Simulation summary

Crystal & Space group & Theory & Spin splitting of the valence band [meV] & Spin-splitting coefficient αVB [eV Å] & CB spin splitting [meV] & SOC-induced spin-splitting parameter α (conduction band) [eV Å] \\
\hline
SiH3Te & P-1, #2 & r2SCAN+SOC & 0.00 & 0.00 & 0.00 & 0.00 \\